When La2Ni3SnGe4 [P-4m2] is calculated with DFT (r2SCAN), the absorption of a small sphere in water (400 to 700 nm) is 15 μm²/μm³ and the absorption of a small sphere in water (700 to 1350 nm) is 5.6 μm²/μm³. When MgNiAs [P4/nmm] is calculated with DFT (r2SCAN), the absorption of a small sphere in water (400 to 700 nm) is 13 μm²/μm³ and the absorption of a small sphere in water (700 to 1350 nm) is 14 μm²/μm³. When Y2NS [R3m] is calculated with DFT (r2SCAN), the absorption of a small sphere in water (400 to 700 nm) is 14 μm²/μm³ and the absorption of a small sphere in water (700 to 1350 nm) is 4.5 μm²/μm³. We ran DFT (r2SCAN) on Sc2Zn16In [R3m] and found that its absorption of a small sphere in water (400 to 700 nm) is 7.8 μm²/μm³ and its absorption of a small sphere in water (700 to 1350 nm) is 3.9 μm²/μm³. We ran DFT (r2SCAN) on Sc2FeIr5B2 [P4/mbm] and found that its absorption of a small sphere in water (400 to 700 nm) is 9.2 μm²/μm³ and its absorption of a small sphere in water (700 to 1350 nm) is 2.7 μm²/μm³. We ran DFT (r2SCAN) on PaSc3Ru3 [R3m] and found that its absorption of a small sphere in water (400 to 700 nm) is 9.7 μm²/μm³ and its absorption of a small sphere in water (700 to 1350 nm) is 3.7 μm²/μm³. When Sn2GeAsP2 [Fmm2] is calculated with DFT (r2SCAN), the absorption of a small sphere in water (400 to 700 nm) is 7.9 μm²/μm³ and the absorption of a small sphere in water (700 to 1350 nm) is 4.3 μm²/μm³. When YbMnGe [P-62m] is calculated with DFT (r2SCAN), the absorption of a small sphere in water (400 to 700 nm) is 14 μm²/μm³ and the absorption of a small sphere in water (700 to 1350 nm) is 4.6 μm²/μm³. We ran DFT (r2SCAN) on Ca5Sn3 [P63/mcm] and found that its absorption of a small sphere in water (400 to 700 nm) is 21 μm²/μm³ and its absorption of a small sphere in water (700 to 1350 nm) is 5.9 μm²/μm³. When Ni6ZnB3 [Cmc21] is calculated with DFT (r2SCAN), the absorption of a small sphere in water (400 to 700 nm) is 19 μm²/μm³ and the absorption of a small sphere in water (700 to 1350 nm) is 5.4 μm²/μm³. We ran DFT (r2SCAN) on LaMg2In3 [P63/mmc] and found that its absorption of a small sphere in water (400 to 700 nm) is 14 μm²/μm³ and its absorption of a small sphere in water (700 to 1350 nm) is 3.7 μm²/μm³. We ran DFT (r2SCAN) on SrLaAgAu [Amm2] and found that its absorption of a small sphere in water (400 to 700 nm) is 34 μm²/μm³ and its absorption of a small sphere in water (700 to 1350 nm) is 6.4 μm²/μm³.